Simulation summary

Cu3O4 (Pm-3n) by r2SCAN+U -> crystal density 5.80 g/cm³, formation energy with respect to competing phases 256 meV per atom, electronic DOS g(E_F) 0.33 per eV per atom
(NH₄)₂Cu(PO₃F)₂·2H₂O (C2/m, monoclinic) by r2SCAN+rVV10 -> crystal density 2.39 g/cm³
Bi2 O1 Ra4 (I4mm, tetragonal) by r2SCAN+rVV10 -> crystal density 7.84 g/cm³, formation energy with respect to competing phases -64 meV per atom, cohesive energy 3.66 eV per atom
amorphous W79N21 by r²SCAN (remark: a learned potential made the glass) -> mass per unit volume 17.041 g/cm³, average number of nearest neighbors per atom 10.899, average bond length 2.752 Å, formation energy 0.193 eV per atom
Ga2 N1 V3 (P4₁32, cubic) by r²SCAN -> crystal density 7.22 g/cm³, formation energy with respect to competing phases 5 meV per atom, cohesive energy 4.77 eV per atom, electronic DOS g(E_F) 0.45 per eV per atom [experiment: density 7.01 g/cm³ (cubic, calculated from X-ray cell)]
SnO₂–Al₂O₃ glass (84.4 mol% SnO₂, 15.6 mol% Al₂O₃) by r2SCAN+rVV10 (remark: a learned potential made the glass) -> volumetric mass density 5.92 g/cm³
Dy2VAsO8 (I-4m2), 1 + 1 superlattice by GGA-PBEsol -> crystal density 6.057 g/cm³, average nearest-neighbor distance ⟨d_NN⟩ 1.809 Å, a 7.109 Å, unit-cell edge length c 6.280 Å, mean separation ⟨d⟩ between vanadium and its 4 closest neighbors 1.712 Å, mean separation ⟨d⟩ between arsenic and its 4 closest neighbors 1.709 Å
Mn7 N2 Ti5 (I4̄m2, tetragonal) by r²SCAN -> crystal density 6.02 g/cm³, cohesive energy 4.54 eV per atom, electronic DOS g(E_F) 0.57 per eV per atom
C2 Mn1 Ti3 (P6₃/mmc, hexagonal) by r²SCAN -> crystal density 4.88 g/cm³, cohesive energy 6.11 eV per atom, electronic DOS g(E_F) 0.55 per eV per atom
Sb4 Se3 (R3̄m, rhombohedral) by r2SCAN+D4 -> crystal density 5.98 g/cm³, formation energy with respect to competing phases 24 meV per atom, electronic DOS g(E_F) 0.02 per eV per atom
Ba1 F6 Si1 (R3̄m, rhombohedral) by r²SCAN -> crystal density 4.443 g/cm³, average nearest-neighbor distance ⟨d_NN⟩ 1.832 Å, a 7.199 Å, unit-cell edge length c 6.980 Å, ⟨d⟩ from the Si site to its 6 NNs 1.695 Å [experiment: density 4.29 g/cm³ (294 K), a = 7.198, c = 7.02 Å (180 K)]
Cu1 In1 Mg2 S4 (Pmn2₁, orthorhombic) by r²SCAN -> crystal density 3.36 g/cm³, formation energy with respect to competing phases 26 meV per atom, cohesive energy 3.82 eV per atom
Ba1 Se2 Tl2 (R3̄m, rhombohedral) by r²SCAN -> crystal density 6.70 g/cm³, formation energy with respect to competing phases 71 meV per atom, cohesive energy 3.41 eV per atom
Al3 As1 In1 P1 Sb2 (Amm2, orthorhombic) by r²SCAN -> crystal density 4.244 g/cm³, average nearest-neighbor distance ⟨d_NN⟩ 2.515 Å, a 4.237 Å, length of lattice vector b 8.411 Å, unit-cell edge length c 11.97 Å, ⟨d⟩ from the In site to its 4 NNs 2.670 Å
Al1 Co3 (P4/mmm, tetragonal) by r²SCAN -> crystal density 7.43 g/cm³, formation energy with respect to competing phases 53 meV per atom, cohesive energy 4.66 eV per atom, electronic DOS g(E_F) 0.71 per eV per atom
Ag2 Au4 Ra1 (Pmc2₁, orthorhombic) by r²SCAN -> crystal density 13.11 g/cm³, formation energy with respect to competing phases 24 meV per atom, cohesive energy 3.33 eV per atom, electronic DOS g(E_F) 0.33 per eV per atom